Computed values

With r²SCAN+rVV10, we obtain for Cs₃Nb₂Cl₉ (P6₃/mmc) an average Cs vibrational frequency ωav of 57 1/cm, an average Nb vibrational frequency ωav of 199 1/cm and an average Cl vibrational frequency ωav of 172 1/cm.

Calculations on LaAu₃ (Fm3̄m) with r2SCAN yield an interband contribution to ε2 at 0.5 eV of 58, an interband contribution to ε2 at 0.75 eV of 37, an interband contribution to ε2 at 1 eV of 30, an interband contribution to ε2 at 1.25 eV of 38, an interband contribution to ε2 at 1.5 eV of 40 and an interband contribution to ε2 at 2 eV of 14.

Calculations on ordered Mg₀.₂Zn₀.₈S₀.₄Se₀.₆ (R3m) with DD-r²SCANH yield a calculated energy band gap of 3.18 eV.

With r²SCAN+rVV10 with HSE06 band edges, we obtain for interstitial Se in zinc-blende CdSe (F-43m) an E(+/0) - E_VBM of 0.41 eV and an E_CBM - E(+/0) of 1.11 eV.

Calculations on AuInSnTe₄ (I4̄) (on the lattice of AgInSnTe4) with GW (G0W0@r²SCAN) yield a calculated lowest direct bandgap of 0.921 eV.

With r2SCAN, we obtain for neptunium-237 Mössbauer spectra of Li₃NpV₂Se₆ (P1̄) an isomer shift at Np nuclei (NpAl₂ standard) of 2 mm/s.

Calculations on MnAlN₂ (I4̄2d) with r2SCAN yield a density ρ of 4.18 g/cm³, an atomization energy per atom of 5.02 eV per atom and a total density of states (TDOS) at EF of 0.091 per eV per atom.

With r²SCAN+rVV10, we obtain for Na2InAsTe4 (P2/m) a main component Vzz of the EFG tensor at In of 0.81 ×10²¹ V/m², a ηQ(In) of 0.41, an absolute value of the nuclear quadrupole coupling constant of indium of 15.1 MHz, an In NQR frequency ν_NQR (highest line) of 2.48 MHz, a main component Vzz of the EFG tensor at As of -1.47 ×10²¹ V/m² and a ηQ(As) of 0.43.

With r²SCAN+U, we obtain for clinopyroxene MnGeO₃ (at 600 K) a median mean free path of heat-carrying phonons of 15 nm, a median vg of heat-carrying phonons of 3.0 km/s and a median relaxation time of heat-carrying phonons of 4.4 ps.

With r2SCAN, we obtain for Sr2CoCu (R3m) (remark: doubtful: the cell isn't fully relaxed; without LO-TO splitting) a highest Γ-point phonon frequency of 141 1/cm.

With AM05, we obtain for Ba₂OsBiO₆ (R3̄) (remark: not the ground state) a calculated energy band gap of 0.16 eV.

Calculations on Zr5Ta (Cm) with r2SCAN yield an average volume per atom of 22.3 Å³ per atom.

Calculations on K₂Ba₂Ni₃TeO₁₂ (P3̄m1) with r²SCAN+U yield a density ρ of 5.06 g/cm³ and an energy relative to competing phases of 64 meV/atom.

With r²SCAN+rVV10, we obtain for (NH4)2CdNi(SCN)6 (P21/c) an effective density of states in the valence band at 300 K of 6.4e+19 cm⁻³, an energy separation to the next valence band of the same spin of 0.00 eV and an energy separation between the spin-up and spin-down valence-band maxima of 0.13 eV.

With PET-OMat-S+D3(BJ) (machine-learned potential), we obtain for KNaSr2Cl6 (R3) (+2.25% uniaxial strain along [11-20]) a total energy per atom referenced to zero strain of 0.976 meV/atom and a uniaxial stress (tension positive) of 0.473 GPa.

Calculations on ScPd5Au6 (Immm) with r2SCAN yield a real part of the relative permittivity at 633 nm of -4.6 and an Im(ε) at 633 nm of 20.